Simulation summary

With DFT (r2SCAN), we obtain for Cu2HgIn2S5 [#8] a Fermi-level DOS including spin-orbit effects of 0.005 per eV per atom.
With DFT (r2SCAN), we obtain for LaHfIr [#129] a Fermi-level DOS including spin-orbit effects of 1.10 per eV per atom and a cohesive energy Ec including the spin-orbit interaction of 6.20 eV per atom.
With DFT (r2SCAN), we obtain for Y3IrPt2Sn3 [#189] a Fermi-level DOS including spin-orbit effects of 0.42 per eV per atom.
With DFT (r2SCAN), we obtain for LaNiRhSbAs [#129] a Fermi-level DOS including spin-orbit effects of 0.33 per eV per atom.
With DFT (r2SCAN), we obtain for SmCoSb3 [#57] (remark: 4f levels left out) a Fermi-level DOS including spin-orbit effects of 0.42 per eV per atom.
With DFT (r2SCAN), we obtain for YAu6In [C2/m] a Fermi-level DOS including spin-orbit effects of 0.32 per eV per atom.
With r2SCAN+rVV10, we obtain for Na8PaO6 [#148] a Fermi-level DOS including spin-orbit effects of 0.09 per eV per atom.
With DFT (r2SCAN), we obtain for Ba3MgSn [#14] a Fermi-level DOS including spin-orbit effects of 0.59 per eV per atom.
With DFT (r2SCAN), we obtain for Ti4TaRu [#12] a Fermi-level DOS including spin-orbit effects of 1.10 per eV per atom and a cohesive energy Ec including the spin-orbit interaction of 5.63 eV per atom.
With DFT (r2SCAN), we obtain for TaMoAs4 [#8] a Fermi-level DOS including spin-orbit effects of 0.46 per eV per atom.
With DFT (r2SCAN), we obtain for MgAu2Ge [#11] a Fermi-level DOS including spin-orbit effects of 0.30 per eV per atom.
With DFT (r2SCAN), we obtain for Ca2AgAuP2 [#187] a Fermi-level DOS including spin-orbit effects of 0.011 per eV per atom.